First-principles data

According to r²SCAN+rVV10, Ba2MnScTe5 (Cmc21, orthorhombic) (calculated at 300 K) has a cubic forces at classical thermal displacements percent of harmonic of 24, a four phonon percent of heat carrying phonons scattering of 11 and a tunnelling percent of conductivity of 13.
According to DD-RSH-CAM, C on O's site in beta-Ga2O3 (C2/m) (site 4i at 0.5 0 0.76) (remark: further charges may be stable) has a transition level above valence band (0/-1) of 4.76 eV and a transition level below conduction band (0/-1) of 0.97 eV.
At the r2SCAN meta-GGA level, Ti2NbGa2 (P4/mbm, tetragonal) shows a net magnetic moment of 0.00 μB per atom.
According to r²SCAN with HSE06's shift, amorphous Hf0.57W0.38La0.05O2.355 (remark: a learned potential made the glass) has a calculated Tauc gap of 4.263 eV and a refractive index at 633 nm of 2.028.
According to r2SCAN meta-GGA, Sc4RuAg (P4/mmm, tetragonal) has a field gradient Vzz (Ru) of 5.69 ×10²¹ V/m², a field gradient's asymmetry (Ru) of 0.00, a quadrupole coupling size (Ru) of 63.3 MHz, a highest NQR line (Ru) of 19.0 MHz, a field gradient Vzz (Ag) of -2.06 ×10²¹ V/m² and a field gradient's asymmetry (Ag) of 0.00.
According to r²SCAN+U, Mg14ZnFeO16 (P4/mmm) has a mean electron effective mass of 0.44 electron masses.
At the r2SCAN meta-GGA level, Zr3NiIrPtAl3 (P-6, hexagonal) shows a resistivity times mean free path along worst axis of 149 ×10⁻¹⁶ Ω m².
At the r2SCAN meta-GGA level, PbPa2O6 (P-3m1) (at 300 K) shows a cubic forces at classical thermal displacements percent of harmonic of 13, a four phonon percent of heat carrying phonons scattering of 13 and a tunnelling percent of conductivity of 18.
According to r2SCAN meta-GGA, Cu3Au2 (Immm, orthorhombic) has a states at the Fermi level per eV per atom of its element (Cu 3d) of 0.097 and a states at the Fermi level per eV per atom of its element (Au 5d) of 0.080.
According to r2SCAN meta-GGA, Li2Sr6Cr2ON8 (P-1, triclinic) has a highest phonon frequency of 862 cm-1, a mean phonon frequency of 345 cm-1, a Debye temperature of the mean phonon frequency of 663 K, a widest phonon gap of 154 cm-1, a zero point energy of 64.2 meV/atom and an isochoric specific heat at 298 K of 0.475 J/(g K).
At the rVV10 level, a 2D sheet of Hf3ZrS2Se6 (Pm, monoclinic) (1-layer) shows a cleavage energy of 0.38 J/m².
At the r²SCAN+rVV10 shifted to the HSE06 gap level, C4H8CdO6 (P21/c, monoclinic) shows a refractive index at long wavelengths of 1.58, an electronic permittivity of 2.48, a refractive index at 589 nm of 1.59, a birefringence at long wavelengths of 0.145, a birefringence at 589 nm of 0.153 and a Abbe number of 60.
At the HSE06 hybrid DFT level, NiRuIr2 (P4/mmm, tetragonal) shows a calculated band gap of 0.00 eV.
At the r2SCAN meta-GGA level, Sc6Ru5In (Immm) shows an electrons per atom (filled shells, Sc 3d) of 1.8, a band centre from the Fermi level (filled shells, Sc 3d) of -1.86 eV, an electrons per atom (filled shells, Ru 4d) of 7.6, a band centre from the Fermi level (filled shells, Ru 4d) of -1.79 eV, an electrons per atom (filled shells, In 5s) of 1.2 and a band centre from the Fermi level (filled shells, In 5s) of -6.32 eV.
At the HSE06 hybrid DFT level, ZnBeSe2 (100) (Pna21, orthorhombic) (outermost layer ZnBeSe2, subsurface ZnBeSe2, from the bulk band edges) shows a surface electron affinity of 2.71 eV.
At the r²SCAN+rVV10 with HSE06 band edges level, S on O's site in Au(SeO3)Cl (P-1) (site 2i at 0.09 0.0 0.68) shows a zero phonon line (electron capture at charge +1) of 2.18 eV, a relaxation energy (electron capture at charge +1) of 0.66 eV, a mean phonon energy (electron capture at charge +1) of 35 meV, a classical barrier to nonradiative capture (electron capture at charge +1) of 0.88 eV, an emission peak if radiative (electron capture at charge +1) of 1.52 eV and an emission width at 300 K (electron capture at charge +1) of 0.46 eV.
According to r²SCAN+U, Sr3Mn2O8 (R-3m) (remark: has imaginary modes; without LO-TO splitting) has a highest zone-center phonon frequency of 871 cm⁻¹.
At the r2SCAN meta-GGA level, Hf2Ni5Cu2 (C2/m, monoclinic) shows a permittivity at 633 nm (ε1) of -7.1 and a permittivity at 633 nm (ε2) of 23.
At the r2SCAN meta-GGA level, Ba2InAl4Ge3 (P-4m2, tetragonal) shows a unscreened plasma energy of free electrons of 4.78 eV, a least unscreened plasma energy over polarisations of 1.31 eV, a lowest plasmon of 12.31 eV, a sunlight absorbed by an opaque piece of 39 %, a daylight through a 10 nm film of 19 % and a width of hyperbolic range of 0.16 eV.
At the r2SCAN meta-GGA level, PrCuAl3 (I4mm, tetragonal) shows a percent change of axes for 1 percent of volume (a) of 0.33 and a percent change of axes for 1 percent of volume (c) of 0.33.
According to DFT (PBEsol), SrMgSSe (R3m, rhombohedral) has a calculated band gap of 2.30 eV.
At the r²SCAN+rVV10 level, Tl2LaNpS4 (P2/m, monoclinic) shows a cohesive energy of 4.88 eV/atom and a density of 6.76 g/cm³.
According to r2SCAN meta-GGA, Na2Ta3S8 (C2/m, monoclinic) has a formation energy of -1.20 eV per atom.
According to r2SCAN meta-GGA, GdPt3 (Pm-3m, cubic) has a net magnetic moment of 0.00 μB per atom.